Computed values

We ran r2SCAN+rVV10 on glassy SiO$_{2}$-Al$_{2}$O$_{3}$-B$_{2}$O$_{3}$ (23.6 mol% Al$_{2}$O$_{3}$ and 19.3 mol% B$_{2}$O$_{3}$, balance SiO$_{2}$) (remark: a learned potential made the glass) and found that its mass density is 2.404 g/cm^3, its Young's modulus is 71.849 GPa, its mean coordination of the cations is 3.818, its bond length averaged over all bonds is 1.626 angstrom and its formation energy per atom is -2.895 eV atom⁻¹.

When Sc4GaSnN2 in P-6m2 is calculated with r2SCAN (remark: metallic, and in good metals electrons carry most of the heat), the ratio of bulk to shear moduli (K/G) is 1.44, the v$_{l}$ is 6.71 km/s, the shear sound velocity is 4.03 km/s, the average sound velocity is 4.46 km/s, the Debye temperature θ$_{D}$ is 523 K and the minimum phonon thermal conductivity is 1.3 W/mK.

We ran PBEsol+DMFT on tetragonal Fe$_{8}$B$_{3}$C in P422 and found that its maximum dynamically screened moment of a d shell in the paramagnetic state is 1.042 μ_B, its largest instantaneous d-shell magnetic moment is 2.020 μ_B and its mass enhancement factor is 2.358.

We ran r2SCAN on Ba2Pd6ZnB in R-3m and found that its interband part of Im ε(ω) at a photon energy of 3 eV is 11 and its interband part of Im ε(ω) at a photon energy of 5 eV is 5.6.

When monoclinic K$_{2}$Er$_{2}$NpSe$_{6}$ in C2/m is calculated with r2SCAN+rVV10, the average electron effective mass is 6.10 m_0.

When hexagonal Ta$_{2}$N in P$\bar{3}$1m is calculated with r2SCAN, the cell length a is 5.292 angstrom and the cell length c is 4.929 angstrom. In experiments on Ta2N (P-31m), a = 5.255, c = 4.919 Å (trigonal).

We ran r2SCAN on rhombohedral LaAl$_{3}$H$_{12}$ in R$\bar{3}$m and found that its mean Bader effective charge Q$_{B}$ of La is 1.87 e, its mean Bader effective charge Q$_{B}$ of Al is 2.34 e and its mean Bader effective charge Q$_{B}$ of H is -0.74 e.

We ran HISS on tetragonal V$_{2}$CrMo in P4/mmm and found that its C$_{44}$ is -148.8 GPa.

When K2Dy2NpSe6 in C2/m is calculated with r2SCAN+rVV10 (remark: 4f levels left out), the energy above hull (E$_{hull}$) is 22 meV per atom, the ρ is 5.44 g/cm^3 and the total magnetization excluding 4f moments is 0.00 μB per formula unit.

When YPt2Li in I4/mmm is calculated with PBEsol, the B$_{0}$ is 114 GPa.

When Cs3Na2I5 in Immm is calculated with HSE06, the computed bandgap is 4.74 eV.

We ran PET-OMat-S (machine-learned potential) on tetragonal Fe$_{2}$Co$_{3}$Cu$_{3}$ in P$\bar{4}$m2 (+1% uniaxial strain along [110]) and found that its strain energy per atom is 0.601 meV per atom and its uniaxial tensile stress (negative in compression) is 1.677 GPa.